Simulation summary

[PBEsol with spin–orbit coupling] Hf₂TlC (space group #194): a-axis plasma energy = 4.7 eV, c-axis plasma frequency = 1.6 eV
[r2SCAN meta-GGA] Mn5Si3-type Zr₅Si₃ (space group #193): free-carrier plasma frequency = 2.8 eV, rms electron speed at EF = 0.41 ×10⁶ m/s, ħω_ln = 20 meV, ħω̄_2 = 23 meV, λ⟨ω²⟩ = 140 meV², λ-weighted median phonon energy = 19 meV